Calculated properties

K2Au2P2Se6 [C2/m, monoclinic]
functional: r²SCAN+rVV10
volume of the conventional unit cell: 638.9 Å³
number of atoms in the cell: 24

AuZn2Ga [P4/mmm, tetragonal]
functional: r2SCAN
unit cell volume (4 atoms): 63.84 Å³